Zr3NiPd3As4 in Pm by r²SCAN → resistivity–mean free path product along the worst axis 163 ×10⁻¹⁶ Ω m²
orthorhombic As₂SO₆ in P2₁2₁2, #18 by r²SCAN+rVV10 and r²SCAN (remark: signs depend on the cell's orientation) → piezoelectric stress coefficient e14 0.05 C/m², piezoelectric stress coefficient e25 -0.12 C/m², piezoelectric stress coefficient e36 -0.14 C/m²
orthorhombic Y₂ZnIn₃ in Pmm2, #25 by r²SCAN (remark: metallic, and in good metals electrons carry most of the heat) → Pugh's ductility index (B/G) 1.52, longitudinal sound velocity 4.34 km/s, shear wave velocity 2.57 km/s, v_m 2.85 km/s, Debye temperature θ_D 294 K, κ_L,min 0.64 W/(m K)
MnCo2Sn in Fm-3m by HSEsol → calculated bandgap 0.00 eV
Na2LiAsS4 in I-42m by r²SCAN shifted to the HSE06 gap → refractive index extrapolated to infinite wavelength 2.17, optical permittivity ε_opt 4.71, real part of the complex refractive index at 589 nm 2.26, long-wavelength refractive-index anisotropy 0.077, refractive-index anisotropy at 589 nm 0.095, direct absorption edge (α = 1 μm⁻¹) 3.51 eV
monoclinic Ag₂NiRhF₈ in P2/m, #10 by r²SCAN → formation enthalpy -1.69 eV atom⁻¹
LiMn3(HSeO3)6(SeO3)2 in R-3, at 300 K by r²SCAN+U → 3rd-order/2nd-order force ratio in percent for thermal displacements with classical statistics 17
(001)-oriented tetragonal ZrNi₂Si₂ surface in I4/mmm, #139, outermost layer Zr, subsurface Si by r²SCAN → workfunction 2.80 eV